First-principles data

Q: What does r²SCAN give for Ca₇LaPt₂ (C2)?
A: The mean imaginary relative permittivity ε″ due to interband transitions in the 800–2500 nm range is 36.3, the mean absorption cross section per unit volume of a small sphere in water at wavelengths from 700 to 1350 nm is 6.5 μm² per μm³ and the mean absorption cross section per unit volume of a small sphere in water at wavelengths from 400 to 700 nm is 55.7 μm² per μm³.